Computed values

formula; symmetry; functional; remark; result
InLa2Zn3Al4; No. 115; AM05; -; "unit-cell volume 202.0 Å³; number of formula units Z 1"
KPH; No. 1; PET-MAD-S 1.6 (machine-learned potential); -; "unit-cell volume (Z = 2) 153.6 Å³; volume per atom 25.61 Å³"
FeRu3Al2; P4/mmm; r2SCAN; -; unit-cell volume (Z = 1) 78.72 Å³
NiSi16N31; No. 146; PBE0; -; unit-cell volume (hexagonal axes, 144 atoms) 1067 Å³
Al3BN4; No. 160; r2SCAN; -; "unit-cell volume (hexagonal axes) 224.2 Å³; number of atoms in the cell 24"
InAuO; No. 123; r2SCAN+rVV10; doubtful: it relaxed to a cell whose proportions differ from the given one's by over 8%; unit-cell volume (Z = 1) 52.33 Å³
ScPtPdIn; No. 216; optB88-vdW; -; "unit-cell volume (Z = 4) 286.4 Å³; volume per atom 17.90 Å³"
Ti4Rh7Ge6; Im-3m; r2SCAN; -; unit-cell volume (Z = 2) 506.6 Å³
SnSi3O8; No. 12; rigid-ion Morse (force field); -; "unit-cell volume 220.1 Å³; number of formula units Z 2"
Rh4Zn3Sn; No. 139; SevenNet-0 (machine-learned potential); -; "unit-cell volume 234.5 Å³; number of formula units Z 2; volume per atom 14.65 Å³"
Ge2Si; Imm2; PBE; -; unit-cell volume (12 atoms) 272.1 Å³
Ba2Cu3O5; Cmmm; r2SCAN; -; "unit-cell volume 299.1 Å³; number of atoms in the cell 20"
rhombohedral Bi; R-3m; r2SCAN+rVV10; -; "unit-cell volume (hexagonal axes) 213.0 Å³; number of atoms in the cell 6"
ZnLaSn; No. 139; PET-OMat-S (machine-learned potential); -; "unit-cell volume (Z = 4) 321.1 Å³; volume per atom 26.75 Å³"
B2 RuGa; -; PET-OMAD-S (machine-learned potential); -; "unit-cell volume 26.68 Å³; number of formula units Z 1"
Lu7GeNb7WO32; No. 1; r2SCANh; -; "unit-cell volume 570.2 Å³; number of formula units Z 1"
Zr3Pt4Sb4; No. 121; LDA; -; "unit-cell volume 495.9 Å³; number of atoms in the cell 22"
MgZn2P2; No. 216; HSEsol; -; "unit-cell volume 1529 Å³; number of formula units Z 16"
ordered Cd0.5Zn0.5Se; No. 26; PBEsol; -; "unit-cell volume (8 atoms) 200.8 Å³; volume per atom 25.10 Å³"
NaPb4Ta3O12; No. 229; PBEsol; -; "unit-cell volume 537.7 Å³; number of atoms in the cell 40; volume per atom 13.44 Å³"
3C-Ag; -; PBE; -; "unit-cell volume 71.31 Å³; number of atoms in the cell 4"
Cs2CrBr2Cl4; No. 69; r2SCAN+U+rVV10; -; unit-cell volume (36 atoms) 1059 Å³
Ga2Bi2Te5; No. 164; r2SCAN+rVV10; -; "unit-cell volume (Z = 1) 272.9 Å³; volume per atom 30.33 Å³"
Pt3TeS4Se; No. 146; HSE06+D3; -; "unit-cell volume (hexagonal axes) 534.5 Å³; number of formula units Z 3"